Q: What does r2SCAN meta-GGA give for rhombohedral NiRh$_3$La$_2$ (#166)?
A: The resistivity times mean free path, ρλ (along c) is 19.00 10⁻¹⁶ Ω m².

Q: What does DFT (PBEsol) give for tetragonal AlLu$_2$CaO (#123) (lattice fixed to that of CaY$_2$AlO)?
A: The resistivity times mean free path, ρλ (along c) is 21.81 10⁻¹⁶ Ω m².